Calculated properties

At the DFT (PBEsol) level, rhombohedral CdAl4As4Te (R3m) shows a unit cell volume (hexagonal axes, Z = 3) of 740.9 Å³.
At the r2SCAN+rVV10 level, HgZnS2 (Pmc21) shows a unit cell volume of 177.8 Å³ and a number of formula units Z of 2.
According to r2SCAN+rVV10, rhombohedral BiAsTeSe2 (R3m) has a unit cell volume (hexagonal axes, Z = 3) of 416.6 Å³.
At the r2SCAN meta-GGA level, orthorhombic OsTeSe (Pmn21) shows a unit cell volume of 125.3 Å³ and a number of formula units Z of 2.